DFT results

PBEsol+DMFT gives LuRu2GeSi (Fmm2) an electronic specific-heat coefficient γ of 5.790 mJ/(mol K²). PBEsol+DMFT predicts that Mn6N (P-31m) (+1.6% biaxial strain in the (0001) plane) has an electronic specific-heat coefficient γ of 30.744 mJ/(mol K²). PBEsol+DMFT gives monoclinic NiZr2Si2 (C2/m) an electronic specific-heat coefficient γ of 9.030 mJ/(mol K²). PBEsol+DMFT predicts that orthorhombic ruthenium monosilicide (RuSi) (Pnma) has an electronic specific-heat coefficient γ of 3.812 mJ/(mol K²).